DFT results

At the DFT (r2SCAN) level, NbNi2B4 in Immm shows an absorptive part ε_2 of the interband dielectric function averaged from 800 to 2500 nm of 24.
According to DFT (r2SCAN), Ca2Rh2GaSn3 in Cm has a ρ × λ (worst axis) of 22.4 ×10⁻¹⁶ Ω m².
According to DFT (PBEsol), P replacing As in Ca2Rh2As in P-1 (1 in 6) has a substitution energy of -0.5 eV.
According to r2SCAN+rVV10 with HSE06 band edges, a monoclinic Y2SiO5 (10-1)/hexagonal CuI (10-10) stack has a valence band offset ΔE_v (positive if lower in CuI) of -3.23 eV and a conduction band offset ΔE_c (positive if lower in CuI) of 0.73 eV.
According to r2SCAN+rVV10, RbPbBeBr5 in C2/c has a mean Rb Bader volume of 30.0 Å3, a mean Pb Bader volume of 25.6 Å3, a mean Be Bader volume of 2.2 Å3 and a mean Br Bader volume of 41.6 Å3.
According to r2SCAN+rVV10, K2ZrSnTe4 in P2/m has a heat of formation of -1.0 eV/atom.
At the DFT (r2SCAN) level, Mg2SiSe4 in Pnma shows a DOS effective mass m_d* of the conduction band of 0.59 m_0, a N_c at 300 K of 1.1e+19 cm^-3, an energy distance from the lowest conduction band to the next of 0.24 eV, a hole effective mass m_p* of 0.93 m_0, a valence-band density-of-states effective mass of 0.93 m_0 and an effective valence band density of states (300 K) of 2.3e+19 cm^-3.
According to DFT (r2SCAN), Ti2GaB2 in Cmmm has a n(B 2p) per atom summed over filled states of 2.6 and a centre of gravity of the occupied B 2p states with respect to the Fermi energy of -4.83 eV.
At the DFT (r2SCAN) level, Zr5Rh2In4 in Pbam shows an unscreened Drude ħω_p of 2.56 eV, an unscreened plasma energy (minimum over polarisation directions) of 1.11 eV, a lowest plasmon excitation energy of 14.17 eV, a fraction of incident sunlight absorbed by an opaque specimen of 43 %, a light transmittance τ_v of a 10 nm layer of 20 % and a width of the photon-energy range with hyperbolic dispersion of 0.01 eV.
According to r2SCAN+rVV10 with HSE06 band edges, As replacing Se in orthorhombic silicon diselenide in Ibam (in the growth that favours it most) has a defect formation energy with E_F halfway between the VBM and CBM of 1.11 eV.
At the DFT (r2SCAN) level, GaHfO2(BO3) in Cc shows a volume of 11 Å³ per atom.
At the DFT (r2SCAN) level, Al replacing Zn paired with a H interstitial defect in cubic zinc sulfide shows a (2+/0) defect level above the top of the valence band of 0.89 eV.
At the r2SCAN+rVV10 level, Cs2NaBi in Cmcm shows a calculated direct gap E_g^dir of 0.72 eV and a bandgap calculated with spin–orbit coupling (SOC) of 0.24 eV.
According to DFT (r2SCAN), Ca2CuGeSi2 in Fmmm has a d_NN(Cu–Si) of 2.27 angstrom, a d_NN(Cu–Ge) of 2.36 angstrom and a d_NN(Ca–Ge) of 3.18 angstrom.
At the hybrid DFT (HSE06) level, SrAgAs in Immm shows a calculated bandgap energy of 0.2 eV.
At the r2SCAN+rVV10 level, Na2ZnGeO4 in Pc shows a hydrostatic piezoelectric coefficient d_h of 5.6 pC/N, a maximum shear piezoelectric coefficient of 30.6 pC/N and a largest squared coupling factor of the thickness-shear mode of 26.6 %.
At the hybrid DFT (HSE06) level, Mn2AlO4 in Pnma shows a calculated bandgap energy of 1.8 eV.
At the DFT (r2SCAN) level, Gd4N2SeS2 in C2/m shows an EFG tensor eigenvalue V_zz for S of 0.71 ×10²¹ V/m², a η_Q(S) of 0.26, an absolute value of the nuclear quadrupole coupling constant of sulfur of 1.19 MHz and a highest NQR transition frequency for S of 0.599 MHz.
According to DFT (r2SCAN), Sc6Mn2Sn in Immm has a magnetic moment of 0.0 μB/atom.
At the DFT (r2SCAN) level, YIrGa3 in P21/m shows a n(Ga 4p) per atom summed over filled states of 2.1 and a centre of gravity of the occupied Ga 4p states with respect to the Fermi energy of -3.51 eV.
At the DFT (r2SCAN) level, Mn5FeBi3Sb3 in R3 (elements: Fe and Mn) shows a minimum Fe/Mn site-exchange energy of -0.05 eV.
According to r2SCAN+D4, Co3O4 in Fd-3m has a lattice parameter a of 8.028 angstrom. In the lab, it shows a = 8.09 Å (H1_1 (spinel type), diffraction).
At the DFT (r2SCAN) level, HfGaAl in Cmmm shows a partial DOS of Hf 5d states at E_F per eV and Hf atom of 0.49, a partial DOS of Ga 4s states at E_F per eV and Ga atom of 0.037, a partial DOS of Ga 4p states at E_F per eV and Ga atom of 0.10 and a partial DOS of Al 3p states at E_F per eV and Al atom of 0.12.
At the DFT (r2SCAN) level, K2Ag2TeO6 in C2/m shows a d_NN(Te–O) of 1.93 angstrom, a d_NN(Ag–O) of 2.19 angstrom and a d_NN(K–O) of 2.67 angstrom.